Calculated properties

r2SCAN gives IrCo (Pmmn) a volume of 13 Å³ per atom. r²SCANh predicts that WRh2O6 (Pnma) has a calculated band gap of 1.9 eV.